1. ordered In$_{0.125}$Ga$_{0.875}$Te$_{0.25}$Se$_{0.75}$ (P3m1), +2.4% biaxial strain parallel to (0001), zero out-of-plane strain: PET-OMat-S+D3(BJ) (machine-learned potential) strain energy 8.908 meV per atom, avg. in-plane stress (+ = tension) 2.134 GPa
2. Sc$_4$SnAsSe$_2$ (P2/m): r2SCAN meta-GGA absorptive part of the interband relative permittivity at 3 eV 9.4, absorptive part of the interband relative permittivity at 5 eV 7.9
3. W3MoSe4S4 (P3m1): HSE06 hybrid DFT computed E$_g$^dir 0.85 eV, computed band gap including spin-orbit coupling 0.61 eV, computed SOC-corrected minimum direct gap 0.61 eV
4. Y$_4$AuZn (P4/mmm): WC density of states within about 0.2 eV of the Fermi energy 1.525 states/eV per atom
5. AgCu$_5$S$_4$ (Pmmn): r2SCAN meta-GGA silver 4d density of states at the Fermi energy per eV per silver atom 0.13, copper 3d density of states at the Fermi energy per eV per copper atom 0.35, sulfur 3p density of states at the Fermi energy per eV per sulfur atom 0.54
6. Bi$_2$Ir$_2$O$_7$ (Fd$\bar{3}$m): r2SCAN meta-GGA shear modulus 88.9 GPa, Young's modulus (Y) 233 GPa, Poisson coefficient 0.31, D$_{calc}$ 11 g/cc, incompressibility K 205 GPa, universal elastic anisotropy index 0.02
7. BaSrMgZnN (Pmmm), 3 + 3 superlattice: HSE06 hybrid DFT density of states within about 0.4 eV of the Fermi energy 0.572 states/eV per atom
8. K$_3$TlSc$_2$O$_6$ (C2/m): r²SCAN shifted to the HSE06 gap refractive index at 589 nm normal to the ab plane 1.91, RI at 589 nm (along b) 2.06, refractive index n$_a$ at 589 nm 2.06
9. AgHg$_2$InTe$_4$ (I$\bar{4}$2m): r²SCAN+rVV10 phonon band center 93 1/cm, Debye temperature from the mean phonon frequency 179 K, width of the widest forbidden frequency range between phonon bands 19 1/cm, zero-point energy 17.3 meV per atom, specific heat at constant volume at 298 K 0.172 J g⁻¹ K⁻¹
10. MoCoAl$_2$ (P4/mmm): HSE06 hybrid DFT (remark: not the ground state; doubtful) computed band gap E$_g$ 0.00 eV
11. ZrO2 (P21/c), Ti migration by the interstitial mechanism, monoclinic, charge +4: r2SCAN meta-GGA E$_{mig}$ along [1 0 1] 2.18 eV, upper bound on the 3D migration barrier 2.44 eV
12. (10$\bar{1}$0) Li$_3$HoSb$_2$ surface (P$\bar{3}$m1), top layer Li (out of LiSb), then Sb (out of LiSb) and LiHo: r2SCAN meta-GGA mean of the two principal surface stresses (tension positive) 0.7 N/m
13. silver sulfate (111)/yttrium niobate (010): r²SCAN+rVV10 work of separation (WoS) 0.632 J/m^2, d$_{min}$ (film–substrate) 2.35 Å, dipole potential step across the interface -0.157 eV
14. Bi$_2$S$_2$Te (C2/m): rev-vdW-DF2 computed E$_g$^dir 0.916 eV
15. (100) C$_7$H$_7$KO$_6$S surface (P$\bar{1}$), top layer H$_2$O$_2$, then 2 H: r²SCAN+rVV10 mean of the two principal surface stresses (tension positive) 0.0 N/m
16. Hf$_3$PtSe$_8$ (P$\bar{3}$m1): rev-vdW-DF2 atomic volume 24.1 A^3/atom